Computed values

With DFT (r2SCAN), we obtain for NbAlB₄ (P6/mmm, #191) a unit-cell volume (6 atoms) of 53.10 Å³ and a volume per atom of 8.850 Å³.
With DFT (r2SCAN), we obtain for Y₆Fe₃Ni (P6̄m2, #187) a unit-cell volume of 254.9 Å³ and a number of formula units Z of 1.
Calculations on Y₂Se₃ (P3̄m1, #164) with r2SCAN+rVV10 yield a unit-cell volume (Z = 1) of 142.8 Å³ and a volume per atom of 28.56 Å³.
Calculations on Li₃TaO₄ (C2/m, #12) with MACE-MPA-0 (machine-learned potential) yield a unit-cell volume (Z = 2) of 155.1 Å³.
With DFT (PBEsol), we obtain for SnHfS₄ (Cmmm, #65) a unit-cell volume (Z = 2) of 269.9 Å³.
Calculations on body-centered tetragonal Sn (I4/mmm, #139) with DFT (LDA) yield a unit-cell volume of 51.77 Å³ and a number of atoms in the cell of 2.
With DFT (PBEsol), we obtain for ReNiSn (P4/nmm, #129) a unit-cell volume (6 atoms) of 98.57 Å³.
Calculations on SrPu₂Se₄ (Cmcm, #63) with r2SCAN+rVV10 yield a unit-cell volume (Z = 4) of 815.4 Å³.
Calculations on RuPtGeSi (Pmn2₁, #31) with SevenNet-0 (machine-learned potential) yield a unit-cell volume of 121.5 Å³ and a number of formula units Z of 2.
Calculations on AuCu3-type LuPd₃ with DFT (r2SCAN) yield a unit-cell volume of 67.40 Å³ and a number of atoms in the cell of 4.
Calculations on VMo₂TaS₈ (P3m1, #156) with r2SCAN+rVV10 yield a unit-cell volume of 220.6 Å³, a number of atoms in the cell of 12 and a volume per atom of 18.38 Å³.
Calculations on Na11Bi5O11 (Cm) with r2SCAN+rVV10 yield a unit-cell volume of 884.5 Å³ and a number of atoms in the cell of 54.
Calculations on rock-salt RbH (Fm-3m) with DFT (PBE) yield a unit-cell volume of 221.4 Å³ and a number of formula units Z of 4.
Calculations on NbSe₂ (Pa3̄, #205) with vdW-DF3-opt2 yield a unit-cell volume (Z = 4) of 259.0 Å³.
Calculations on MgNb2B6 (P6/mmm) with DFT (r2SCAN) yield a unit-cell volume (9 atoms) of 82.62 Å³.
Calculations on Ta₂NbGe₃C₆ (P3m1, #156) with DFT (r2SCAN) yield a unit-cell volume (12 atoms) of 157.8 Å³.